1. Fe2As in P4/nmm: DFT-PBEsol spin moment per Fe atom 2.00 μ_B [experiment: ordered moment 1.28 μB (Cu2Sb type, for Fe, site M(I))]
2. Pbca HfO2(001) on Pnna GeAsSe(001): r2SCAN+rVV10 work of separation (WoS) 0.383 J m⁻², shortest nearest-neighbour distance across the interface 2.71 angstrom, interfacial dipole 1.28 eV
3. AuSnTe in P213, neutral Te vacancy, Te-rich: r2SCAN+rVV10 formation energy before geometry optimization 1.71 eV
4. C₅H₁₂CdCl₃N in Cc, monoclinic: r2SCAN+rVV10 Bader partial charge averaged over N sites -1.11 e, Bader partial charge averaged over H sites 0.14 e, Bader partial charge averaged over Cd sites 1.20 e, Bader partial charge averaged over C sites 0.06 e, Bader partial charge averaged over Cl sites -0.67 e
5. Zr₂ON₂ in I4/mmm, tetragonal: DFT (r2SCAN) 4d-projected electron count per Zr site in the occupied bands 2.0, normalized first moment of the occupied Zr 4d projected density of states about the VBM -3.08 eV, 2p-projected electron count per O site in the occupied bands 4.9, normalized first moment of the occupied O 2p projected density of states about the VBM -3.11 eV, 2p-projected electron count per N site in the occupied bands 4.2, normalized first moment of the occupied N 2p projected density of states about the VBM -2.30 eV
6. Ca₃AuZn₂ in P4/mmm, tetragonal: DFT (r2SCAN) bare plasma frequency ω_pl 5.82 eV, Fermi velocity v_F (rms) 6.88 ×10⁵ m/s, λ × ρ_0 11.0 ×10⁻¹⁶ Ω m², minimum plasma frequency 5.61 eV, Drude plasma energy (maximum over directions) 5.93 eV, ρ_0λ along the best axis 10.5 ×10⁻¹⁶ Ω m²
7. La₆SnS₄ in Cmcm, orthorhombic: hybrid DFT (HSE06) largest sphere-integrated La moment magnitude 0.12 μ_B
8. ε-NbN in P63/mmc, at 1.5 GPa: SCAN average DOS within approximately ±0.2 eV of the Fermi level 0.525 states/eV per atom
9. BaPaTaS6 in P-31c: r2SCAN+rVV10 shortest Ta–S distance 2.45 angstrom, shortest Pa–S distance 2.63 angstrom, shortest Ba–S distance 3.14 angstrom
10. MnCo₃Ga₁₂ in Amm2, orthorhombic: DFT (r2SCAN) rigidity modulus 68 GPa, E-modulus 170 GPa
11. Sc6Mg2Zn in I4/mmm, (109) surface: DFT (LDA) surface energy γ 1.29 J m⁻²
12. CoAuAgIn in F-43m: DFT-PBEsol (remark: not the ground state) formation enthalpy 0.13 eV per atom
13. LaMg₂P₂ in P3̄m1, trigonal: DFT (r2SCAN) volume-normalized absorption cross section of a small nanosphere in water (400–700 nm) 7.0 μm²/μm³, volume-normalized absorption cross section of a small nanosphere in water (700–1350 nm) 16 μm²/μm³
14. Na₈SeO₃ in Pm3̄m, cubic: DFT-PBEsol total (electronic + ionic) dielectric constant 9.5
15. LaAu₂ in P6/mmm, hexagonal, neutral gold-site vacancy, Au-rich limit: DFT (r2SCAN) formation energy E_f 1.35 eV
16. La₂IrZn₁₆ in R3m, rhombohedral: DFT (r2SCAN) maximum ρλ over the transport axes 22.5 ×10⁻¹⁶ Ω m²
17. Er₂S₃ in P2₁/m, monoclinic: DFT (r2SCAN) electron effective mass m_e* along the b direction 0.40 m₀, electron m* at 2° relative to the a–b plane normal 0.91 m₀, m_e* at 2° from a 1.9 m₀
18. Hf2SbSe2 in R-3m: r2SCAN+rVV10 hafnium 5d density of states at the Fermi energy per eV per hafnium atom 0.77, antimony 5s density of states at the Fermi energy per eV per antimony atom 0.013, antimony 5p density of states at the Fermi energy per eV per antimony atom 0.11, selenium 4p density of states at the Fermi energy per eV per selenium atom 0.14
19. Ir2SnSi in Pmmn: DFT (r2SCAN) bulk elastic modulus 195 GPa
20. Pm-3m TbZn(110) on Pm-3m YZn(110): r2SCAN+rVV10 work of separation (WoS) 2.56 J m⁻², shortest nearest-neighbour distance across the interface 3.08 angstrom, contact potential V_c -0.0699 eV
21. V₂MoCr in F4̄3m, cubic: DFT (LDA) average DOS within approximately ±0.2 eV of the Fermi level 0.812 states/eV per atom, mean Fermi speed 5.299 10⁵ m/s
22. crystalline Ta3Ni on amorphous HfO2 with 4.5 O/nm² between them: DFT (r2SCAN) (remark: a learned potential made the glass; this method failed its lab check) effective gate work function φ_m,eff 3.961 eV
23. SrCaSi (001) (Pnma)/PbClF (001) (P4/nmm) junction: r2SCAN+rVV10 work of separation (WoS) 0.85 J m⁻², shortest nearest-neighbour distance across the interface 2.61 angstrom, interfacial dipole -2.11 eV
24. Rb₄VF₆ in R3̄c, rhombohedral: hybrid DFT (HSE06) theoretical band gap E_g 2.75 eV